Computed values

[HSE] Ag2Ga2TeSe3 [C2]: net magnetic moment = 0.00 μB per formula unit
[r²SCAN] NaLaSb [P4/nmm] (remark: the magnetic order is undecided): total spin moment per formula unit = 0.00 μB
[r²SCAN] double perovskite Sr2CoFeO6 [Fm-3m]: magnetic moment = 6.99 μB per formula unit
[r2SCAN+U] RbMnF4 [P2_1/c]: M_tot per f.u. = 4.00 Bohr magnetons
[DFT-LDA] magnetite (Fe3O4) [Fd-3m] (remark: not the ground state): total magnetic moment = 13.18 μB/formula unit
[DFT-LDA] Cu2FeSnS4 [I-42m] (remark: other calculations of this phase find no net moment): net magnetic moment = 3.56 μB per formula unit
[r2SCAN+rVV10] Li11Si6As5Te22 [C2]: total spin moment = 0.00 μB/formula unit
[GGA-PBEsol] Fe2Co4Si3Ge [Pmm2] (remark: another spin order may be lower): net magnetic moment = 4.54 μB/formula unit
[optB88-vdW] MnBi2Te4 [R-3m] (remark: other calculations of this phase find no net moment): total magnetic moment per formula unit = 5.00 μB
[r²SCAN] CaBiO2Br [Cmcm]: magnetic moment per formula unit = 0.00 μB
[PBE+U] EuRhAu2Si2 [Cmmm] (remark: another spin order may be lower): magnetic moment = 7.11 μB/formula unit
[r²SCAN] Ag2VGeO5 [P4/nmm] (remark: another spin order may be lower): magnetic moment per formula unit = 1.00 μB
[rVV10] Nb2MoReS8 [P3m1] (remark: doubtful: the cells may be in different spin or electronic states, so their differences needn't come from the stated change): total spin moment = 0.12 μB per formula unit
[r²SCAN] Co3Ge2 [R-3m] (remark: other calculations of this phase find no net moment): total spin moment = 2.98 μB per formula unit
[r2SCAN+rVV10] Na2NpSbSe4 [P2/m]: net magnetic moment = 0.00 μB per formula unit
[TM] CuCrTe2 [R-3m] (remark: another spin order may be lower): magnetic moment = 3.00 μB/formula unit
[r²SCAN] SrNi3 [R-3m]: total magnetic moment per formula unit = 1.06 μB
[r²SCAN] Co3Al3Si4 [Im-3m]: net magnetic moment = 0.00 μB per formula unit
[GGA-PBEsol] CoNi5PdSb [I2_12_12_1] (remark: another spin order may be lower): total spin moment per formula unit = 4.01 μB
[HSE06@PBE] Li2IrO3 [C2/m] (remark: other calculations of this phase find no net moment): total spin moment = 1.00 μB/formula unit
[r2SCAN+rVV10] Li2SO4·H2O [P2_1]: magnetic moment = 0.00 μB/formula unit
[r²SCAN] V6Mo5Ir [Immm]: total magnetic moment = 0.00 μB/formula unit
[DFT-LDA] Fe2PdPtNi4 [Pmm2] (remark: another spin order may be lower): M_tot per f.u. = 9.37 Bohr magnetons
[BEEF-vdW] MoPt2-type VPt2: total spin moment = 0.00 μB/formula unit
[r²SCAN] Ti2TcHg [P4/mmm]: total magnetic moment per formula unit = 0.00 μB
[r²SCAN] Zr2SiN4 [Pmma]: net magnetic moment = 0.00 μB per formula unit
[SCAN] A-Gd2O3 (remark: other calculations of this phase find no net moment): magnetic moment = 14.0 μB/formula unit
[r2SCAN+U] K3Mo2O8 [C2/c] (remark: the magnetic order is undecided): total spin moment per formula unit = 1.00 μB
[PBEsol+D3(BJ)] C4H10Br2CuN10 [P-1]: magnetic moment = 1.00 μB/formula unit
[r²SCAN] La3Ga [Pm-3m]: net magnetic moment = 0.00 μB/formula unit
[r2SCAN0] ilmenite-type MnSnO3 [R-3]: net magnetic moment = 0.00 μB/formula unit
[PBE+U] BaSrNiF6 [Aea2] (remark: another spin order may be lower): total magnetic moment = 2.00 μB per formula unit